Simulation summary

We ran r2SCAN+U on Ra2NdFeO5 (space group P21/c) and found that its calculated density is 7.38 g/cm3 and its formation energy with respect to competing phases is -5 meV atom⁻¹.

When LiIr2Be (space group Fm-3m) is calculated with DFT (PBE), the calculated density is 14.58 g/cm3, the formation energy with respect to competing phases is 204 meV atom⁻¹, the cohesive energy Ec is 5.20 eV atom⁻¹ and the density of states at the Fermi level is 0.86 per eV per atom.